## FeSr<sub>2</sub>F<sub>7</sub> in P2<sub>1</sub>/c, at 300 K
r2SCAN+U results
κ<sub>L</sub>,a: 1.7 W/mK
κ<sub>lat</sub> (b axis): 1.6 W/mK
c-axis lattice thermal conductivity: 1.7 W/mK

## Hf0.619Mo0.381S2 in P-3m1, random alloy
r2SCAN+rVV10 results
mean first-shell distance R for Hf–S pairs: 2.53 angstrom
mean first-shell distance R for Mo–S pairs: 2.47 angstrom

## Y<sub>2</sub>SiO<sub>7</sub>C in P-1
GW (G0W0@r2SCAN) results
computed E<sub>g</sub>: 8.1 eV

## Tb6Mn23 in Fm-3m
r²SCAN results
d<sub>NN</sub>(Mn–Mn): 2.60 angstrom
d<sub>NN</sub>(Tb–Mn): 3.12 angstrom

## Al<sub>4</sub>PAsSb<sub>2</sub> in Amm2
TASK results
remark: doubtful
conduction-band effective mass: 0.27 m₀

## Y2Ir4CuSi3 in P-4m2
r²SCAN results
CIELAB lightness L*: 78
redness (a*): 2
b*: 4
C* (CIELAB color): 5

## Bi<sub>2</sub>Sr<sub>4</sub>O in I4mm, free holes
r2SCAN + SOC results
remark: The undoped crystal's own electrons and holes change the coefficient by 10 μV/K or more up to 10¹⁸ per cm³ at 900 K, and the second set's often at heavier doping and lower temperature too. Those values hang on the gap, and on giving electrons and holes the same relaxation time. r2SCAN usually makes a gap too narrow. HSE06 gives these bands a gap of 0.88 eV
absolute Seebeck coefficient S(T = 300 K) at doping level N = 1e+18 cm⁻³: 374 uV/K
absolute Seebeck coefficient S(T = 300 K) at doping level N = 1e+19 cm⁻³: 198 uV/K
absolute Seebeck coefficient S(T = 300 K) at doping level N = 1e+20 cm⁻³: 84 uV/K
absolute Seebeck coefficient S(T = 300 K) at doping level N = 1e+21 cm⁻³: 15 uV/K

## chalcopyrite GaCuS<sub>2</sub>, (110)-oriented surface
r2SCAN+rVV10 results
surface semi-local DFT electron affinity (EA): 4.08 eV
surface ionisation potential from a semi-local functional: 5.36 eV

## Ti2CrNi9 in P4/mmm
r²SCAN results
ω<sub>p</sub>: 2.52 eV
RMS Fermi velocity: 1.81 ×10⁵ m/s
ρ<sub>0</sub> × λ: 23.0 ×10⁻¹⁶ Ω m²
minimum plasma frequency: 2.06 eV
largest principal value of ω<sub>p</sub>: 2.72 eV
resistivity scaling figure of merit ρλ for the best axis: 18.5 ×10⁻¹⁶ Ω m²

## SmSeO<sub>3</sub>Cl in Pnma, N substituting for O, site 8d at 0.14 0.58 0.07
r2SCAN with HSE06 band edges results
emission linewidth at room temperature for electron capture by the 0 charge state: 0.64 eV

## Ti3Ta2C4 in C2/m, (001) surface, 13.0 Å film
GGA-PBEsol results
E<sub>vac</sub> − E<sub>F</sub>: 3.8 eV

## Al<sub>2</sub>Pt<sub>5</sub>Pd<sub>5</sub> in C2/m
r²SCAN results
elastic modulus c<sub>11</sub>: 267 GPa
elastic modulus c<sub>12</sub>: 185 GPa
elastic modulus c<sub>13</sub>: 181 GPa
elastic modulus c<sub>22</sub>: 268 GPa
elastic modulus c<sub>23</sub>: 192 GPa
elastic modulus c<sub>33</sub>: 265 GPa

## rock salt SrTe
BEEF-vdW results
elastic stiffness c33: 71.0 GPa
elastic stiffness c44: 15.1 GPa
elastic stiffness c66: 15.1 GPa

## Al<sub>2</sub>Cu<sub>4</sub>ZrHf in P-6m2
r²SCAN results
real part of the dielectric function at 633 nm: 9.7
imaginary dielectric function ε<sub>2</sub>(633 nm): 20

## Bi<sub>2</sub>Pd<sub>2</sub>Ba in P2<sub>1</sub>/m
r2SCAN+rVV10 results
unscreened Drude plasma energy: 3.95 eV
smallest principal Drude plasma energy ħω_p: 2.33 eV
lowest plasmon energy ħω_pl: 10.67 eV
Q<sub>LSP</sub> (−ε′/ε″) at 633 nm: 0.52
solar absorptance α<sub>s</sub> (opaque): 43 %
visible light transmission (VLT) through a 10 nm film: 52 %

## amorphous lanthanum-silicon-oxygen (18.2 at.% La, 18.2 at.% Si and 63.6 at.% O), H substituting for O, mean over sites
r²SCAN results
remark: the same calculation in HSE06 failed its lab check; a learned potential made the glass
(+1/0) CTL above the VBM: 4.19 eV
(0/−1) CTL above the VBM: 3.27 eV
(+1/−1) CTL above the VBM: 3.73 eV